DFT results

a dielectric-dependent hybrid+SOC run on junction between KNbO3 and BaTiO3, (001) orientation, at the in-plane lattice constant of SrTiO3 finished: computed band gap of KNbO3 = 2.983 eV, computed band gap of BaTiO3 = 3.203 eV